Simulation summary

At the r²SCAN level, Rb3SiTe3 in C2/m shows a compression modulus of 15 GPa.

According to PET-MAD-S 1.6 (machine-learned potential), Pt5InGa in P4/mmm has a compression modulus of 177 GPa.

According to r2SCAN+rVV10, In3CuP2Te2 in P-4m2 has a compression modulus of 61 GPa.

According to LDA, SrMg5 in F-43m has a compression modulus of 33 GPa.

At the r²SCAN level, MnTi3Sb2 in P4/nmm shows a compression modulus of 88 GPa.

According to PBEsol0, GaIn2Sc2N5 in R-3m has a compression modulus of 224 GPa.

According to r²SCAN, SrMg2CrN4 in Pmn21 has a compression modulus of 111 GPa.

According to r2SCAN+rVV10, GaScTe2 in R-3m has a compression modulus of 38 GPa.